We ran PBEsol on wurtzite-stannite Cu₂ZnGeS₄ (uniaxially strained by +1.6% along [010], zero transverse strain) and found that its me* is 0.12 m_0.

When Ga₅Sb₃N₇As (P3m1) is calculated with TASK, the mean density of states in a window of roughly ±0.4 eV centred on EF is 0.294 states/eV per atom.

When Ti₂Mo₃Mn₆In (Immm) (double counting: fixed, bands: pbesol, kelvin: 600) is calculated with PBEsol+DMFT at 600 K with a fixed double counting, the spectral weight on magnetic ions normalised to the total at the poorer edge of the DMFT energy gap, assigned 0 if there is no gap or a broad band sets it is 0.00 %.

We ran BEEF-vdW on CaYSi₂ (Amm2) and found that its mean density of states in a window of roughly ±0.2 eV centred on EF is 0.568 states/eV per atom and its Fermi-surface average of vF is 3.376 10⁵ m/s.

When the point defect Ti_Sn in rutile SnO₂ (P4₂/mnm) is calculated with r2SCAN with HSE06 band edges, the E_ZPL (electron capture, initial charge +1) is 2.49 eV, the reorganisation energy λ for electron capture by a centre of charge +1 is 1.01 eV, the mean phonon energy Eph for capture of an electron by the +1 charge state is 53 meV, the lower bound on the Huang–Rhys factor S for electron capture in charge state +1 is 19.0, the classical energy barrier to non-radiative electron capture by the defect in charge state +1 is 0.55 eV and the peak photon energy emitted if electron capture by the +1 charge state is radiative is 1.49 eV.

When the point defect Pm_Cu in Cu₂ZnSiTeS₃ (Cm) is calculated with r2SCAN with HSE06 band edges (remark: further charges may be stable; 4f levels left out), the trap level Et − Ev (+/2+) is 1.06 eV, the trap depth Ec − Et (+/2+) is 0.79 eV, the trap level Et − Ev (0/+) is 1.57 eV and the trap depth Ec − Et (0/+) is 0.28 eV.

When BaSrZr₂O₆ (Pmm2) (constrained to the BaSrTi₂O₆ lattice) is calculated with PBEsol, the theoretical smallest direct gap is 3.474 eV.

When Er₂Mg₃Ru (P4/mmm) is calculated with r2SCAN, the ρa(300 K) is 9.5 micro-ohm cm and the c-axis resistivity at room temperature is 9.7 micro-ohm cm.